Within r2SCAN+D3(BJ), GeSiC2 in P-6m2 (+1.5% uniaxial strain along [1-100]) is found to have an a of 3.179 Å, a cell parameter along the c axis of 6.987 Å, a density ρ of 3.422 g/cm³, a nearest-neighbor distance averaged over all atoms of 1.823 Å, a shortest Si–neighbor distance in the first coordination shell of 1.822 Å and a largest Si–ligand distance in the first coordination shell of 1.835 Å.

Within r2SCAN+rVV10, Na3PaI6Br2 in C2/m is found to have a zz component of the Pa electric-field-gradient tensor in its principal axis system of 6.25 ×10²¹ V/m², a protactinium electric field gradient (EFG) asymmetry parameter of 0.07, a zz component of the Br electric-field-gradient tensor in its principal axis system of -6.63 ×10²¹ V/m², a bromine electric field gradient (EFG) asymmetry parameter of 0.75, a Br NQCC (absolute value) of 49.5 MHz and a max. NQR freq. (Br) of 27.0 MHz.

monoclinic Ba2Zn3Ga intermetallic in Cm, monoclinic was studied in r2SCAN meta-GGA, where its occupation n_4p per Ga atom equals 3.5 and its normalized first moment of the occupied Ga 4p projected density of states about E_F equals -1.67 eV.

A Ni antisite on the Ag site in orthorhombic AgNiSbS3 in P212121, orthorhombic (in the growth that favours it most) was studied in r2SCAN with HSE06 band edges (remark: further charges may be stable), where its defect formation energy at the valence band maximum (q = +1) equals -0.54 eV, its defect formation energy at the valence band maximum (q = 0) equals 0.33 eV and its defect formation energy at the valence band maximum (q = -1) equals 1.73 eV.